compound  symmetry  case  method  remark  result
ZnNiLa  Pnma  -  r²SCAN  -  maximum ρλ over the transport axes 25.6 ×10⁻¹⁶ Ω m²
MgPd6In  P-6m2  -  r²SCAN  -  Pd 4d electron count per atom (filled states) 9.4; E$_F$-referenced center of mass of the occupied Pd 4d partial DOS -2.44 eV; In 5s electron count per atom (filled states) 1.1; E$_F$-referenced center of mass of the occupied In 5s partial DOS -6.22 eV; In 5p electron count per atom (filled states) 2.0; E$_F$-referenced center of mass of the occupied In 5p partial DOS -3.60 eV
Ti2Si3C5  P3m1  -  r²SCAN  without LO-TO splitting  top zone-centre optical mode 852 cm⁻¹
ZnSn$_3$O$_4$  Amm2  nanosheet, 2 layers  r²SCAN+D3(BJ)  -  harmonic mean of the directional hole effective masses 0.889 mₑ
C10H22N2O4Zn  C2/c  -  r²SCAN+rVV10  -  CBM effective mass 22.00 mₑ
YRu2Al2B  P4/mmm  -  r²SCAN  -  temperature coefficient of resistivity at 300 K 0.38 % per K; ρ(77 K) 3.8 uOhm cm; ρ$_{wire}$ (8 nm, 300 K, best of three axes) 37 uOhm cm; current-weighted carrier mean free path ℓ (300 K) 6.7 nm; transport relaxation time τ$_{tr}$ (Drude model, 300 K) 12 fs; carrier thermal conductivity at 300 K according to the Wiedemann–Franz law 28 W/(m·K)
CdGa4As4Se  R3m  at 300 K  r²SCAN  -  a-axis κ$_{ph}$ within one 100 nm crystallite 8.5 W/(m·K); b-axis lattice thermal conductivity of a single 100 nm grain 8.5 W/(m·K); intragrain lattice thermal conductivity along c for a grain size of 100 nm 2.2 W/(m·K)
I41/amd SrCu2O2(100) on R-3m MgB9N(0001)  -  -  r²SCAN+rVV10 with HSE06 band edges  -  valence band offset of the film with respect to the substrate 0.219 eV; conduction band offset of the film with respect to the substrate 0.958 eV
calcium scandate  Cmcm  -  PBE0, of the electrons alone, at long wavelengths  -  n$_{max}$ − n$_{min}$ 0.056; refractive index 1.974
Al$_2$NiNb  I$\bar{4}$m2  -  HSE  -  N(E) within ~0.2 eV of E$_F$ 0.602 states/eV per atom; average Fermi velocity 4.304 10⁵ m/s
YKSiS$_4$  P2$_1$  -  r²SCAN  -  refractive index n for polarisation along θ = 2° from z, φ = 0° from x 1.897; index of refraction for b-polarized light 2.108; refractive index n for polarisation along θ = 88° from z, φ = 180° from x 2.161
Ba3PtO4  I4/mmm  -  r²SCAN  -  hole effective mass in the ab plane 3.5 mₑ; hole mass parallel to the c-axis 12 mₑ
Fe$_3$MoTi$_4$  P4/mmm  -  r²SCAN  -  wavelength of the dip in reflectivity 480 nm; dip reflectivity R$_{dip}$ 57 %
Sc$_6$C$_3$Se$_2$  C2/m  -  r²SCAN  -  EFG V$_{zz}$ (Se) 1.47 ×10²¹ V/m²; η of the EFG at Se 0.03
In$_3$Mg$_2$(10$\bar{1}$1) slab  R$\bar{3}$m  11.5 Å film  r²SCAN+rVV10  -  E$_{surf}$ 0.75 J m⁻²
Mg2MnGa3  Cmcm  -  r²SCAN  -  magnetization M 0.00 μB/atom